Computed values

## Ba₂SiAl (R3m, rhombohedral)
DFT (r2SCAN) results
unit-cell volume (hexagonal axes): 456.9 Å³
number of formula units Z: 3

## PdSe (Fm-3m, cubic)
DFT (LDA) results
unit-cell volume (8 atoms): 137.5 Å³